DFT results

1. RbBiP2S6 (P21): r²SCAN+rVV10 unit-cell volume 498.4 Å³, number of formula units Z 2